DFT results

At the r2SCAN meta-GGA level, spinel Co3S4 shows a unit cell volume (Z = 8) of 792.2 Å³.

At the r2SCAN+D4 level, CdS (space group P42/mnm, no. 136) shows a unit cell volume (Z = 4) of 210.7 Å³ and a volume per atom of 26.34 Å³.

At the DFT (PBEsol) level, PuPt2 (space group Fd-3m) shows a unit cell volume (24 atoms) of 439.1 Å³.

According to PET-OMat-S (machine-learned potential), Al5GaPSb4As (space group Pm, no. 6) has a unit cell volume of 327.1 Å³, a number of atoms in the cell of 12 and a volume per atom of 27.26 Å³.